Calculated properties

With hybrid DFT (HSE06), we obtain for P substituting for O (site 15 of 15) in Al10Ge2O19 (Cmc21) (1 in 38) (remark: doubtful: two programs disagree under PBEsol) a calculated electronic gap between occupied and empty levels of 1.680 eV and a net μ<sub>spin</sub> per cell of 1 μB.

Calculations on Si<sub>Bi</sub> in tetradymite-type Bi<sub>2</sub>Te<sub>2</sub>Se (No. 166) (on 1 of 14 sublattice sites) with HSE06+D3(BJ) yield a calculated electronic gap between occupied and empty levels of 0.000 eV.

Calculations on neutral Va<sub>P</sub> in tetragonal In<sub>2</sub>PBi (No. 122) (32-atom supercell) with BEEF-vdW yield a calculated electronic gap between occupied and empty levels of 0.000 eV.

With hybrid DFT (HSE06), we obtain for a neutral Ge vacancy in Mg8SiGe3 (Pm-3m) (24-atom cell) (remark: doubtful: a hybrid seldom loses a moment, so this one has probably kept a false state from its start) a calculated electronic gap between occupied and empty levels of 0.000 eV, a net μ<sub>spin</sub> per cell of 0.000 μB and a highest spin magnetic moment among all atomic sites of 0.000 μB.